* CdHg3Te2Se2 [C2]: DFT (r2SCAN) volume of the conventional unit cell 516.6 Å³, number of formula units Z 2
* WRu3Si4 [R3]: BEEF-vdW volume of the conventional unit cell (hexagonal axes, Z = 3) 326.2 Å³
* cubic antiperovskite Ca3NSb: DFT (r2SCAN) volume of the conventional unit cell (5 atoms) 114.7 Å³
* BaNi2Sb2 [C2/m]: DFT (r2SCAN) volume of the conventional unit cell 231.9 Å³, number of formula units Z 2, volume per atom 23.19 Å³
* Ba6Te2Se3S [C2/m]: r2SCAN+rVV10 volume of the conventional unit cell (Z = 2) 907.9 Å³, volume per atom 37.83 Å³
* La2MgZnN [P4/mmm]: DFT (LDA) volume of the conventional unit cell 106.3 Å³, number of atoms in the cell 5
* cesium silver antimony bromide double perovskite [Fm-3m]: DFT-PBE volume of the conventional unit cell 1469 Å³, number of atoms in the cell 40, volume per atom 36.71 Å³
* Nb2GaN [P6_3/mmc]: DFT (r2SCAN) volume of the conventional unit cell 110.6 Å³, number of atoms in the cell 8, volume per atom 13.82 Å³
* AgCuGa2Te2S2 [C2]: N12 volume of the conventional unit cell (Z = 2) 378.2 Å³
* ThCr2Si2-type BaRu2As2 [I4/mmm]: DFT-PBEsol volume of the conventional unit cell 207.1 Å³, number of formula units Z 2
* IrNiSi [P4/nmm]: DFT (r2SCAN) volume of the conventional unit cell 73.71 Å³, number of atoms in the cell 6
* Sr3MgO [Pm-3m]: DFT (r2SCAN) volume of the conventional unit cell (5 atoms) 149.8 Å³
* Li2CdSi [F-43m]: WC volume of the conventional unit cell (Z = 4) 252.5 Å³, volume per atom 15.78 Å³
* BaTaNbF6 [P312]: HISS+SOC volume of the conventional unit cell (Z = 1) 135.2 Å³, volume per atom 15.02 Å³
* BaSrCaReS6 [I-4]: PET-OMat-S (machine-learned potential) volume of the conventional unit cell 491.5 Å³, number of atoms in the cell 20
* TiPdZnAl [F-43m]: r2SCAN+SOC volume of the conventional unit cell 237.3 Å³, number of atoms in the cell 16, volume per atom 14.83 Å³
* ZrSi2O6 [C222]: r2SCAN+SOC volume of the conventional unit cell (18 atoms) 306.7 Å³
* CuAl2-type Ta2Ni: optB86b-vdW volume of the conventional unit cell (12 atoms) 185.4 Å³
* RbCuZrSe3 [Cmcm]: HSE06+D3 volume of the conventional unit cell (24 atoms) 567.6 Å³
* C9H12O3S [P2_1]: r2SCAN+rVV10 volume of the conventional unit cell (Z = 2) 458.0 Å³, volume per atom 9.160 Å³
* Na3CdF6 [R3]: DFT-PBEsol volume of the conventional unit cell (hexagonal axes, 30 atoms) 427.2 Å³
* NbRu5 [Cmmm]: DFT (r2SCAN) volume of the conventional unit cell (12 atoms) 171.2 Å³
* Ni10As2TeSe3 [Amm2]: rev-vdW-DF2 volume of the conventional unit cell 479.3 Å³, number of formula units Z 2, volume per atom 14.98 Å³
* TaVC [Pca2_1]: DFT (r2SCAN) volume of the conventional unit cell (12 atoms) 148.0 Å³, volume per atom 12.33 Å³